Simulation summary

When cubic Ba2TaMoO6 (space group Fm-3m) is calculated with DFT-r2SCAN, the volume of the conventional unit cell is 551.6 Å³, the number of formula units Z is 4 and the volume per atom is 13.79 Å³.

When cubic GdPt2 (space group Fd-3m) is calculated with BLYP, the conventional cell volume (Z = 8) is 487.2 Å³.